Computed values

Task: estimate the r²SCAN result for Li₂NbO₄Ta (P6̄m2) (calculated at 300 K).
Answer: median heat-carrier MFP 25 nm, median heat-carrier speed 3.9 km/s and median relaxation time of heat-carrying phonons 6.0 ps

Task: estimate the r²SCAN result for In₃Si₂₃ (Pm3̄n) (calculated at 300 K).
Answer: median heat-carrier MFP 18 nm, median heat-carrier speed 3.3 km/s and median relaxation time of heat-carrying phonons 4.6 ps

Q: What does r2SCAN+U give for spinel cobalt(II) chromite (calculated at 600 K)?
A: The median heat-carrier MFP is 78 nm, the median heat-carrier speed is 4.0 km/s and the median relaxation time of heat-carrying phonons is 16 ps.

Task: estimate the r2SCAN+rVV10 result for hexagonal germanium(II) selenide (calculated at 300 K).
Answer: median heat-carrier MFP 31 nm, median heat-carrier speed 1.9 km/s and median relaxation time of heat-carrying phonons 13 ps